First-principles data

Compound	Symmetry	Functional	Result
NbNiPd	Cmcm	r2SCAN	unit-cell volume (12 atoms) 169.8 Å³
intermetallic BaAg<sub>2</sub>	P6/mmm	r2SCAN	unit-cell volume 89.46 Å³; number of atoms in the cell 3
LaNbSe4	C2/c	r2SCAN	cell volume 645.0 Å³; number of atoms in the cell 24; volume per atom 26.88 Å³
AcRuAsH	P4/nmm	r2SCAN	conventional cell volume (8 atoms) 148.6 Å³
Hf<sub>3</sub>W<sub>2</sub>(PO<sub>4</sub>)<sub>6</sub>	R3	r2SCAN+U	unit cell volume (hexagonal axes, Z = 3) 1458 Å³
calcium lead oxide CaPb<sub>2</sub>O<sub>5</sub>	C2/c	PBEsol+D3	cell volume V 488.4 Å³; number of formula units Z 4
cesium sodium nickel phosphide CsNaNiP<sub>2</sub>	Cmcm	r2SCAN	volume of the conventional unit cell 477.8 Å³; number of atoms in the cell 20
TiMoS<sub>2</sub>Te<sub>2</sub>	P3m1	r2SCAN+rVV10	unit cell volume (6 atoms) 134.5 Å³
intermetallic NdNiAl	P-62m	r2SCAN	volume of the unit cell 173.3 Å³; number of formula units Z 3
NbBSe	R-3m	r2SCAN+D3(BJ)	volume of the unit cell (hexagonal axes) 269.1 Å³; number of formula units Z 6
intermetallic IrNi<sub>3</sub>Cu<sub>4</sub>	Cmm2	MACE-MPA-0 (machine-learned potential)	unit-cell volume (16 atoms) 191.2 Å³
Al4As3P	P-43m	GFN1-xTB (tight binding)	unit-cell volume 172.3 Å³; number of formula units Z 1
Cs<sub>2</sub>SnCl<sub>2</sub>At<sub>2</sub>	I4/mmm	SCAN	conventional cell volume (Z = 2) 609.1 Å³
hafnium zirconium platinum nitride HfZrPtN	P-6m2	r2SCAN	cell volume V (Z = 2) 124.6 Å³; volume per atom 15.57 Å³
HfMoN2	P4/mmm	PBE	cell volume (Z = 1) 43.78 Å³
zirconium molybdenum boride Zr<sub>18</sub>Mo<sub>8</sub>B<sub>3</sub>	C2/m	PBEsol	cell volume V (Z = 2) 1083 Å³; volume per atom 18.68 Å³
intermetallic MgSn<sub>8</sub>	I4/mmm	PET-OMat-S (machine-learned potential)	cell volume V (18 atoms) 485.0 Å³
iron oxide FeO	Fm-3m	PBE	conventional cell volume (8 atoms) 80.06 Å³
K<sub>4</sub>Na<sub>4</sub>Si<sub>3</sub>GeAs<sub>8</sub>	C2	PET-OMAD-S (machine-learned potential)	unit cell volume 1079 Å³; number of formula units Z 2
LiCaMgPTe	P3m1	r2SCAN	volume of the unit cell (Z = 1) 118.2 Å³; volume per atom 23.64 Å³
cadmium magnesium sulfide CdMg<sub>3</sub>S<sub>4</sub>	Cm	WC	unit cell volume 378.3 Å³; number of atoms in the cell 16
MgNa2SnTe4	I-4	PBEsol	cell volume V 576.7 Å³; number of atoms in the cell 16
hafnium palladium silicide HfPdSi	Pnma	PET-OMAD-S (machine-learned potential)	unit cell volume 189.3 Å³; number of atoms in the cell 12
sodium thallium bismuth fluoride NaTl<sub>2</sub>BiF<sub>6</sub>	P2<sub>1</sub>/c	r2SCAN	cell volume (20 atoms) 357.6 Å³